Simulation summary

## CsY2CuSe4 in Cmcm
DFT-r2SCAN results
unit cell volume: 876.2 Å³
number of atoms in the cell: 32

## Sr4SSe3 in P4/mmm
DFT-r2SCAN results
unit cell volume: 241.1 Å³
number of atoms in the cell: 8

## alpha-PbO2-type GeO2 in Pbcn
DFT-PBEsol results
conventional cell volume (Z = 4): 110.8 Å³

## sodium strontium bismuth oxide NaSrBiO4 in P4122
DFT-HSE06 results
unit cell volume (Z = 4): 471.5 Å³

## Na5Mg10In4GaTe20 in P21
r2SCAN+rVV10 results
volume of the unit cell: 2814 Å³
number of formula units Z: 2
volume per atom: 35.17 Å³

## calcium nickel nitride Ca2NiN2 in C2/m
DFT-r2SCAN results
cell volume: 300.7 Å³
number of formula units Z: 4
volume per atom: 15.04 Å³

## silver copper yttrium telluride Ag3CuY4Te8 in P-4
PET-OMat-S+D3(BJ) (machine-learned potential) results
cell volume (Z = 1): 557.9 Å³

## PbO in P4/nmm
DFT-r2SCAN results
volume of the conventional unit cell (Z = 2): 85.20 Å³
volume per atom: 21.30 Å³